According to LDA, NaAgF3 in Pm-3m has a density of states within about 0.4 eV of the Fermi level of 0.257 states/eV per atom.
According to HSE06, a neutral Hf vacancy in HfNb2V3N6 in P3m1 (48-atom cell) has a density of states within about 0.4 eV of the Fermi level of 0.231 states/eV per atom.